DFT results

tetragonal LaYGa2O6 in P4/mmm, #123 / GGA-PBEsol / cell volume V (10 atoms) 112.1 Å³
triclinic C4H12P10S8 in P-1, #2 / rVV10 / cell volume V (Z = 1) 561.0 Å³
orthorhombic ZnVO3 in Pnma, #62 / MACE-MPA-0 (machine-learned potential) / cell volume V (Z = 4) 202.9 Å³
orthorhombic NbO2F (niobium dioxyfluoride) in Imma, #74 / vdW-DF-C09 / cell volume V (Z = 4) 244.2 Å³ / volume per atom 15.26 Å³
rhombohedral KZr3P2S2 in R-3m, #166 / r²SCAN / cell volume V (hexagonal axes, 24 atoms) 494.2 Å³ / volume per atom 20.59 Å³
zinc-blende cadmium sulphide in F-43m, #216 / r²SCAN / cell volume V (8 atoms) 203.1 Å³
trigonal SnSSe in P3m1, #156 / PBE+D3(BJ) / cell volume V (Z = 2) 144.2 Å³
monoclinic Ag2SnTe2Se in Cm, #8 / HSE / cell volume V (Z = 2) 382.4 Å³
orthorhombic PdSbAs in Pmn21, #31 / r2SCAN+SOC / cell volume V (Z = 2) 127.9 Å³
Hf2CdN in Cmcm / PET-OMat-S (machine-learned potential) / cell volume V 264.2 Å³ / number of formula units Z 4
monoclinic Ag2Cl3 in C2/c, #15 / r2SCAN+rVV10 / cell volume V 447.2 Å³ / number of atoms in the cell 20 / volume per atom 22.36 Å³
rhombohedral NaAg4Sb2 in R-3m, #166 / r²SCAN / cell volume V (hexagonal axes) 480.4 Å³ / number of atoms in the cell 21
rhombohedral RbBiO2 in R-3m, #166 / GGA-PBE / cell volume V (hexagonal axes) 230.0 Å³ / number of formula units Z 3
RuO4 in C2/c / rev-vdW-DF2 / cell volume V 306.1 Å³ / number of formula units Z 4
rhombohedral V5C3P2 in R-3m, #166 / GGA-PBEsol / cell volume V (hexagonal axes, Z = 3) 310.8 Å³
L10 AuCu in P4/mmm, #123 / HSE / cell volume V (2 atoms) 29.64 Å³
fluorite-type cobalt disilicide / GGA-PBE / cell volume V 153.8 Å³ / number of atoms in the cell 12
Cu2HgSiS4 in Pmn21 / r²SCAN / cell volume V 306.9 Å³ / number of atoms in the cell 16
tetragonal In4SbAs3 in I-42m, #121 / GGA-PBE / cell volume V 395.4 Å³ / number of formula units Z 2
Fe2InB2 in Cmmm / GGA-PBEsol (remark: not the ground state) / cell volume V 101.2 Å³ / number of atoms in the cell 10
cubic ordered Sn0.875Si0.125 in P-43m, #215 / PET-OMAD-S (machine-learned potential) / cell volume V (8 atoms) 261.2 Å³
monoclinic Ba3SrHf2Se8 in Pm, #6 / MACE-MPA-0+D3(BJ) (machine-learned potential) / cell volume V 449.1 Å³ / number of atoms in the cell 14 / volume per atom 32.08 Å³
hexagonal ordered ZnS0.5Se0.5 in P63mc, #186 / GGA-PBE / cell volume V 174.9 Å³ / number of atoms in the cell 8
orthorhombic SrAs2 in Pnma, #62 / r2SCAN+rVV10 / cell volume V 306.6 Å³ / number of atoms in the cell 12